{"formula": "K3PuV2O8", "sg": "P-3m1, no. 164", "xc": "r²SCAN", "enthalpy of formation [eV atom⁻¹]": -2.7}
{"formula": "Li4WO5", "sg": "P-1", "case": "N on O's site, site 2i at 0.17 0.81 0.57", "xc": "r2SCAN with HSE06 band edges", "(2+/3+) defect level below the bottom of the conduction band [eV]": 4.01}